Simulation summary

r²SCAN + spin-orbit coupling run on Ca2InN (space group Cmcm, orthorhombic) (remark: The undoped crystal's own electrons and holes change the coefficient by 10 μV/K or more up to 10²¹ per cm³ at 300 K, up to 10²¹ at 600 K and up to 10²¹ at 900 K, and the second set's often at heavier doping and lower temperature too. Those values hang on the overlap, and on giving electrons and holes the same relaxation time. r2SCAN can close a real gap. HSE06 gives these bands no gap) finished: thermopower S (undoped, c direction, 300 K) = 14 uV/K, thermopower S (undoped, c direction, 600 K) = 13 uV/K, thermopower S (undoped, c direction, 900 K) = 10 uV/K
DFT-r2SCAN run on Ni5Cd (space group P4/mmm, tetragonal) finished: magnetization M = 0.54 μ_B/atom
r²SCAN+rVV10 run on Sr6TeSe5 (space group C2/m, monoclinic) finished: DOS effective mass md* of the conduction band = 0.97 m0, 300 K effective density of conduction-band states NC = 2.4e+19 per cm³, energy difference between the first and second conduction bands = 0.60 eV, effective mass (holes) = 0.82 m0, m*_DOS,h = 1.2 m0, effective density of states in the valence band at room temperature = 3.5e+19 per cm³
DFT-r2SCAN run on MoFeRuZn (space group F-43m, cubic) finished: imaginary dielectric function ε2 (interband only) at 3 eV = 24, imaginary dielectric function ε2 (interband only) at 5 eV = 9.5